- EuCoGe3 [No. 107]: DFT (r2SCAN) quadrupole coupling size (Co) 14.3 MHz, highest NQR line (Co) 3.07 MHz
- Ni3RhGa4 [No. 123], (110) slab, spin polarization neglected: DFT (r2SCAN) work function 4.8 eV
- Pt2Ag3Au3 [No. 71]: DFT (r2SCAN) mean Bader charge (Pt) -0.19 e, mean Bader charge (Ag) 0.26 e, mean Bader charge (Au) -0.14 e
- AgCrSe2 [No. 194]: r2SCAN + spin-orbit coupling magnetic anisotropy constant -0.26 MJ/m³, magnetic anisotropy energy -0.15 meV per magnetic atom
- Na2CuSb [No. 63]: hybrid DFT (HSE06) computed band gap 1.0 eV
- LaSc5N6 [No. 164]: HSE12s+SOC computed smallest direct gap 1.344 eV
- epsilon-Tm2S3: DFT (r2SCAN) (remark: without LO-TO splitting) highest zone-center phonon 341 cm⁻¹
- CaAgCdO3 [No. 2]: an independent-particle absorption spectrum (r2SCAN, shifted to HSE06's gap) computed height of the onset of absorption above the band gap 0.13 eV, birefringence at 589 nm 1.633, refractive index at 589 nm 2.40
- Fm-3m ScN(100) on Pmc21 AlGaN2(010) [wurtzite (10-10)]: r2SCAN+rVV10 with HSE06 band edges valence offset (film less substrate) 1.78 eV, conduction offset (film less substrate) -1.68 eV
- BaMgH2O2At2 [Cm]: DFT-PBEsol bulk modulus 23 GPa
- Ba2Rh3IrSb4 [P-4m2]: DFT (r2SCAN) plasma frequency 3.66 eV, rms Fermi velocity 4.90 ×10⁵ m/s, resistivity times mean free path 19.1 ×10⁻¹⁶ Ω m², lowest plasma frequency 2.22 eV, highest plasma frequency 4.20 eV, resistivity times mean free path along best axis 14.1 ×10⁻¹⁶ Ω m²
- Sc3MgO [No. 8]: DFT (r2SCAN) states at the Fermi level per eV per atom of its element (Sc 3d) 0.83, states at the Fermi level per eV per atom of its element (O 2p) 0.041
- Zr2CS MAX phase: DFT (r2SCAN) elastic constant (C11) 308 GPa, elastic constant (C12) 95.4 GPa, elastic constant (C13) 105 GPa, elastic constant (C33) 331 GPa, elastic constant (C44) 139 GPa
- Pd8Si2P [No. 12]: DFT (r2SCAN) volume 14 Å³ per atom
- ZnMoO4 [No. 14], Nb at the Mo position, substitution level 1/4: DFT-PBEsol net spin moment of the cell 1 μB, largest spin moment on one atom 0.214 μB
- HgAl2Te4 [No. 82], valence-band holes: HSE06 + spin-orbit coupling highest power factor over relaxation time (with a coefficient of at least 100 microvolt per K, 300 K) 6.6 ×10¹⁰ W/(m K² s)
- Rb2SnSe2S [No. 2]: r2SCAN+rVV10 electron effective mass 0.45 electron masses
- Fm-3m NaCl(100) on Cmcm TlI(111): r2SCAN+rVV10 with HSE06 band edges valence offset (film less substrate) -2.03 eV, conduction offset (film less substrate) 2.41 eV
- L10 MnNi: DFT (r2SCAN) density of states within about 0.4 eV of the Fermi level 0.679 states/eV per atom, highest zone-centre vibration of the computed cell 264.5 cm⁻¹, largest spin moment on one atom 3.735 μB
- chalcopyrite AgInS2, valence-band holes: HSE06 + spin-orbit coupling highest power factor over relaxation time (300 K) 12 ×10¹⁰ W/(m K² s), highest power factor over relaxation time (600 K) 35 ×10¹⁰ W/(m K² s), highest power factor over relaxation time (900 K) 55 ×10¹⁰ W/(m K² s)
- HgCdTe2 [No. 122]: r2SCAN+rVV10 formation energy -0.3 eV per atom
- Rb9Au3O2 [No. 164]: DFT (r2SCAN) plasma frequency 1.85 eV, rms Fermi velocity 3.74 ×10⁵ m/s, resistivity times mean free path 55.7 ×10⁻¹⁶ Ω m², lowest plasma frequency 1.56 eV, highest plasma frequency 1.97 eV, resistivity times mean free path along best axis 50.3 ×10⁻¹⁶ Ω m²
- CaGe(PO4)2 [No. 15]: hybrid DFT (HSE06) computed least direct gap 6.70 eV
- defect chalcopyrite CdGa2Te4 [No. 82]: r2SCAN+rVV10 rms displacement at 298 K (Cd, c) 0.140 Å, rms displacement at 298 K (Cd, perpendicular to c) 0.131 Å, rms displacement at 298 K (Ga, c) 0.113 Å, rms displacement at 298 K (Ga, perpendicular to c) 0.122 Å, rms displacement at 298 K (Te, c) 0.115 Å, rms displacement at 298 K (Te, perpendicular to c) 0.117 Å